Computed values

We ran MACE-MPA-0 (machine-learned potential) on molybdenum monocarbide [P63/mmc, hexagonal] and found that its cell volume V is 41.23 Å³, its number of formula units Z is 2 and its volume per atom is 10.31 Å³.
We ran PET-MAD-S 1.6 (machine-learned potential) on Al2InGa3As2N4 [P1, triclinic] and found that its unit cell volume is 177.3 Å³ and its number of formula units Z is 1.
We ran mBEEF on GaAl3N3P [Amm2, orthorhombic] and found that its unit cell volume (Z = 2) is 201.7 Å³.
When Sr2CaWO6 [P21/c, monoclinic] is calculated with r²SCAN+rVV10, the volume of the unit cell is 274.4 Å³ and the number of atoms in the cell is 20.
When InAlAsSb [Pm, monoclinic] is calculated with revPBE+D3(BJ), the unit cell volume is 224.6 Å³ and the number of atoms in the cell is 8.
We ran HSE06 on MgHg2S3 [Cmc21, orthorhombic] and found that its cell volume is 595.1 Å³ and its number of formula units Z is 4.
We ran r²SCAN+rVV10 on RbSb [C2/m] and found that its cell volume V (16 atoms) is 767.4 Å³.
We ran r²SCAN on Sr2Hf2ZrO8 [C2/m, monoclinic] and found that its unit cell volume (Z = 2) is 396.3 Å³.